Calculations on ordered GaAs₀.₂₅P₀.₇₅ in P-43m with r²SCAN (remark: signs depend on the cell's orientation) yield a r41 (ionic) of -0.59 pm/V.
Calculations on ZnSe in R3m with r²SCAN (remark: signs depend on the cell's orientation) yield a r33 (ionic) of -0.27 pm/V, a r13 (ionic) of 0.16 pm/V, a r51 (ionic) of 0.15 pm/V and a r22 (ionic) of 0.06 pm/V.
Calculations on huntite-type TmAl₃(BO₃)₄ with r²SCAN (remark: signs depend on the cell's orientation) yield a r11 (ionic) of 0.64 pm/V and a r41 (ionic) of 0.11 pm/V.
With r2SCAN and r2SCAN+rVV10, we obtain for Ga2AlAsSe3 in Cm (remark: signs depend on the cell's orientation) a r42 (ionic) of 0.07 pm/V, a r23 (ionic) of -0.05 pm/V, a r31 (ionic) of 0.19 pm/V, a r53 (ionic) of -0.02 pm/V, a r11 (ionic) of 0.90 pm/V and a r33 (ionic) of 0.09 pm/V.
With r²SCAN, we obtain for AgZn₂AlO₄ in I-42m (remark: signs depend on the cell's orientation) a r63 (ionic) of -1.42 pm/V and a r41 (ionic) of -0.04 pm/V.
Calculations on Y₄O(NO₃)(OH)₉ in P2₁ with r²SCAN (remark: signs depend on the cell's orientation) yield a r52 (ionic) of 0.54 pm/V, a r63 (ionic) of 0.28 pm/V, a r43 (ionic) of -0.47 pm/V, a r61 (ionic) of 0.32 pm/V, a r41 (ionic) of 0.16 pm/V and a r12 (ionic) of 0.26 pm/V.
Calculations on SrGeOS₂ in P2₁2₁2₁ with r²SCAN (remark: signs depend on the cell's orientation) yield a r63 (ionic) of 1.26 pm/V, a r41 (ionic) of 0.83 pm/V and a r52 (ionic) of -0.38 pm/V.
Calculations on Ti₃Ni₄Bi₂Sb₂ in I-42m with r²SCAN (remark: signs depend on the cell's orientation) yield a r41 (ionic) of -0.47 pm/V and a r63 (ionic) of -0.52 pm/V.
With r²SCAN, we obtain for Ba₂YScO₅ in Cmc2₁ (remark: signs depend on the cell's orientation) a r13 (ionic) of 1.22 pm/V, a r42 (ionic) of 1.10 pm/V, a r23 (ionic) of 1.09 pm/V, a r51 (ionic) of 0.26 pm/V and a r33 (ionic) of 0.52 pm/V.
Calculations on LiMgAlH₆ in P321 with r²SCAN (remark: signs depend on the cell's orientation) yield a r41 (ionic) of -0.31 pm/V and a r11 (ionic) of -0.14 pm/V.
With r²SCAN, we obtain for Bi2TiO5 in Cmc21 (remark: signs depend on the cell's orientation) a r42 (ionic) of 5.38 pm/V, a r23 (ionic) of 4.58 pm/V, a r13 (ionic) of -1.23 pm/V, a r51 (ionic) of 0.44 pm/V and a r33 (ionic) of 0.15 pm/V.